First-principles data

Task: estimate the r2SCAN+rVV10 result for the ordered Mg0.5Cd0.5SnAs2 (001) surface (space group I-4) (outermost layer a half layer of As, subsurface MgSn, from the bulk band edges).
Answer: E_vac − E_CBM 4.71 eV

Task: estimate the PBEsol+DMFT result for PdPt2Si4 (space group R-3m) (-1.6% biaxial strain in the (0001) plane).
Answer: calculated Eg 0.00 eV